First-principles data

| crystal | symmetry | method | result |
|---|---|---|---|
| Li2Pd5Sn | I4/mmm, No. 139 | DFT (r2SCAN) | mean Bader basin volume (Li) 3.3 Å³; mean Bader basin volume (Pd) 19.5 Å³; mean Bader basin volume (Sn) 16.2 Å³ |
| InTaVO6 | C2/c, No. 15 | r2SCAN+U | mean Bader basin volume (In) 11.8 Å³; mean Bader basin volume (Ta) 8.9 Å³; mean Bader basin volume (V) 6.8 Å³; mean Bader basin volume (O) 12.7 Å³ |
| Sr5Ga5Si | P-6m2, No. 187 | DFT (r2SCAN) | mean Bader basin volume (Sr) 21.6 Å³; mean Bader basin volume (Ga) 26.0 Å³; mean Bader basin volume (Si) 53.9 Å³ |
| NiRhGa2 | P4/mmm | DFT (r2SCAN) | mean Bader basin volume (Ni) 12.1 Å³; mean Bader basin volume (Rh) 16.3 Å³; mean Bader basin volume (Ga) 11.5 Å³ |
| SrCdP2O7 | P2_1/c, No. 14 | DFT (r2SCAN) | mean Bader basin volume (Sr) 17.1 Å³; mean Bader basin volume (Cd) 15.1 Å³; mean Bader basin volume (P) 2.8 Å³; mean Bader basin volume (O) 15.9 Å³ |
| In3Ta3O6(BO3)2 | P-62m, No. 189 | DFT (r2SCAN) | mean Bader basin volume (In) 23.4 Å³; mean Bader basin volume (Ta) 8.9 Å³; mean Bader basin volume (B) 1.7 Å³; mean Bader basin volume (O) 13.9 Å³ |
| NbV2Rh | P4_2/mmc, No. 131 | DFT (r2SCAN) | mean Bader basin volume (Nb) 14.4 Å³; mean Bader basin volume (V) 11.7 Å³; mean Bader basin volume (Rh) 21.0 Å³ |
| Pd8Bi3Te | Cm | DFT (r2SCAN) | mean Bader basin volume (Pd) 18.8 Å³; mean Bader basin volume (Bi) 23.0 Å³; mean Bader basin volume (Te) 22.6 Å³ |